WReSe4 in #187; PBE+D3(BJ); conventional cell volume (Z = 1) 117.7 Å³
IrCuZnSn in #119; LDA; conventional cell volume 114.6 Å³; number of atoms in the cell 8
Th5Ge4Se in #71; r2SCAN+rVV10; conventional cell volume 554.4 Å³; number of formula units Z 2
SrNiO3 in #186; HSE06; conventional cell volume 120.6 Å³; number of atoms in the cell 10
MgScGa in #189; r2SCAN; conventional cell volume 179.0 Å³; number of atoms in the cell 9; volume per atom 19.89 Å³
Mo2NbSnS8 in #38; r2SCAN+D3(BJ); conventional cell volume (Z = 4) 945.0 Å³
Hf6Co4Cu5Au in #38; r2SCAN; conventional cell volume 495.5 Å³; number of atoms in the cell 32
Mg2SeI2 in P-3m1; PET-OMAD-S+D3(BJ) (machine-learned potential); conventional cell volume (Z = 1) 129.6 Å³
TmIr in #221; r2SCAN; conventional cell volume 37.80 Å³; number of atoms in the cell 2
rhombohedral LaFeO3 in #167; r2SCAN; conventional cell volume (hexagonal axes, Z = 6) 366.4 Å³; volume per atom 12.21 Å³
CsK2P in P63mc; r2SCAN; conventional cell volume 309.3 Å³; number of formula units Z 2; volume per atom 38.66 Å³
Pb3Cd3S2Se4 in P-3m1; PBEsol; conventional cell volume 290.6 Å³; number of atoms in the cell 12
LaRu2P2 in #139; MACE-MPA-0 (machine-learned potential); conventional cell volume (Z = 2) 175.8 Å³
SnGe3S4 in #65; MACE-MPA-0 (machine-learned potential); conventional cell volume 343.3 Å³; number of atoms in the cell 16
NaMgVO4 in #148; r2SCAN; conventional cell volume (hexagonal axes) 576.7 Å³; number of formula units Z 6
Ta6VFe in I4/mmm; PBEsol; conventional cell volume (16 atoms) 257.0 Å³
Ga4TeS3 in #156; PBE+D3(BJ); conventional cell volume (8 atoms) 188.2 Å³
SiCO2Cl in C2/m; r2SCAN; conventional cell volume (Z = 4) 406.8 Å³
L12 Pt3Sn in Pm-3m; optPBE-vdW; conventional cell volume 68.01 Å³; number of formula units Z 1
HfPdGeSi in Pmn21; PBEsol; conventional cell volume (8 atoms) 135.8 Å³
InGa3N4 in P3m1; SevenNet-l3i5 (machine-learned potential); conventional cell volume 102.2 Å³; number of atoms in the cell 8; volume per atom 12.78 Å³
BaSrHf2O6 in P4/mmm; PBEsol; conventional cell volume (10 atoms) 140.4 Å³
NaCo3O6 in C2/m; r2SCAN+U; conventional cell volume (Z = 2) 227.2 Å³; volume per atom 11.36 Å³
ErCuPb in #186; PBEsol; conventional cell volume 131.3 Å³; number of atoms in the cell 6
KFeHf2O6 in Amm2; SevenNet-l3i5 (machine-learned potential); conventional cell volume (20 atoms) 280.5 Å³; volume per atom 14.03 Å³
Ag3In2I5 in #12; r2SCAN; conventional cell volume 667.2 Å³; number of formula units Z 2
AuIn3As2Te2 in P-4m2; LDA; conventional cell volume (Z = 1) 241.2 Å³
BaNi2P2 in #139; AM05; conventional cell volume 176.8 Å³; number of atoms in the cell 10
Ba2YNbO6 in #12; r2SCAN; conventional cell volume 302.0 Å³; number of formula units Z 2
NaCl-type NpAs; r2SCAN; conventional cell volume 209.8 Å³; number of atoms in the cell 8
BeHgSn2As4 in #121; PBEsol; conventional cell volume 395.0 Å³; number of formula units Z 2; volume per atom 24.69 Å³
CsSbTe2 in #14; r2SCAN+rVV10; conventional cell volume (16 atoms) 661.4 Å³